DFT results

## alpha-quartz GeO2 [P3121], Al on Ge's site next to Al on Ge's site
HSE06 results
remark: shallow levels aren't counted
minimum stable defect charge q: -2 e

## wurtzite gallium(III) nitride [P6₃mc], (Nᵢ + As_N) complex
HSE06 results
remark: As_N–N_i(-1) is lower with its parts further apart; shallow levels aren't counted
minimum stable defect charge q: -1 e